Calculated properties

Calculations on monoclinic MnLi₃H₅ (space group Cm, No. 8) with DFT-r2SCAN yield a theoretical density of 1.60 g/cc, an energy above the convex hull of competing phases of 50 meV atom⁻¹ and a cohesive energy of 2.46 eV atom⁻¹. Calculations on Li$_2$PdSn$_2$ (space group #164) (wavelength: 633, thickness: 10) with DFT-PBEsol yield a CIELAB b* of 7, a C* value in CIELAB colour space of 12, a fraction of incident solar radiation absorbed by a flat surface of 36 %, a light transmittance τ$_v$ of a layer of thickness 10 nm under daylight illumination of 48 %, a width of the photon-energy interval showing hyperbolic behaviour of 0.00 eV and a ΔR between polarizations at 633 nm of 0 points. With r2SCAN+rVV10, we obtain for NbSbO$_4$Cl$_2$ (space group #6) an average volume per atom of 18.0 Å^3/atom. Calculations on AgPdMoCl$_6$ (space group #12) with r2SCAN+U+rVV10 yield a theoretical density of 4.14 g/cc and an energy above the convex hull of competing phases of 40 meV atom⁻¹.